DFT results

Crystal & Symmetry & Method & Result \\
\hline
ZrGeSi2O8 & No. 10 & rigid-ion Morse (force field) & unit cell volume (Z = 1) 116.1 Å³; volume per atom 9.672 Å³ \\
inverse perovskite Ca3SnO & - & MACE-MPA-0 (machine-learned potential) & unit cell volume 115.5 Å³; number of atoms in the cell 5 \\